First-principles data

When Al1 Ga2 P2 Sb1 (space group I-4m2, no. 119) is calculated with PBEsol, the mean atomic volume is 22.8 Å³ per atom.
We ran r²SCAN on C1 Er1 Re2 Si1 (space group Cmcm, no. 63) and found that its D_calc is 12.58 g/cm³, its E_compound − E_competing phases is -16 meV/atom and its total DOS at the Fermi energy is 0.42 per eV per atom.